Computed values

## Ba3TaO6 (space group C2/m)
PBEsol results
average volume per atom: 17.0 Å³/atom

## Ba2IrO3 (space group Immm, orthorhombic)
r2SCAN results
plasma frequency along the a axis: 5.2 eV
b-axis plasma energy: 0.75 eV
c-axis plasma frequency: 0.17 eV

## Sr3ZnCoO6 (space group C2/c)
r2SCAN+U results
mean Bader basin volume V_Bader of Sr: 15.7 Å^3
mean Bader basin volume V_Bader of Zn: 10.4 Å^3
mean Bader basin volume V_Bader of Co: 6.7 Å^3
mean Bader basin volume V_Bader of O: 12.9 Å^3

## t-HfO2 (100) with a MgCu2-type YPt2 (100) overlayer
r2SCAN+rVV10 results
minimum atom–atom distance between film and substrate: 2.23 angstrom
potential step due to the interface dipole: 0.00 eV